Simulation summary

DFT (r2SCAN) run on tetragonal CuGaAl4Se8 (P-42m) finished: maximum longitudinal piezoelectric modulus e = 0.09 C/m2, maximum longitudinal piezoelectric coefficient d33* = 1.3 pC/N, highest shear-mode piezoelectric charge coefficient = 2.5 pC/N, absolute value of the hydrostatic piezoelectric modulus dh = 0.0 pC/N, maximum longitudinal piezoelectric voltage coefficient g33* = 16.0 mV m/N, max. thickness-mode k² = 0.1 %
r²SCAN+rVV10 and r²SCAN run on orthorhombic KF·2H2O (Pmc21) finished: maximum longitudinal piezoelectric modulus e = 0.14 C/m2, maximum longitudinal piezoelectric coefficient d33* = 9.7 pC/N, highest shear-mode piezoelectric charge coefficient = 16.0 pC/N, absolute value of the hydrostatic piezoelectric modulus dh = 1.1 pC/N, maximum longitudinal piezoelectric voltage coefficient g33* = 228 mV m/N, max. thickness-mode k² = 1.4 %
DFT (r2SCAN) run on tetragonal aluminum thiophosphate (I-4) finished: maximum longitudinal piezoelectric modulus e = 0.10 C/m2, maximum longitudinal piezoelectric coefficient d33* = 2.5 pC/N, highest shear-mode piezoelectric charge coefficient = 12.3 pC/N, absolute value of the hydrostatic piezoelectric modulus dh = 0.0 pC/N, maximum longitudinal piezoelectric voltage coefficient g33* = 39.7 mV m/N, max. thickness-mode k² = 0.2 %
DFT (r2SCAN) run on hexagonal calcium monophosphide (P-62m) finished: maximum longitudinal piezoelectric modulus e = 0.09 C/m2, maximum longitudinal piezoelectric coefficient d33* = 1.4 pC/N, highest shear-mode piezoelectric charge coefficient = 2.8 pC/N, absolute value of the hydrostatic piezoelectric modulus dh = 0.0 pC/N, maximum longitudinal piezoelectric voltage coefficient g33* = 15.6 mV m/N, max. thickness-mode k² = 0.1 %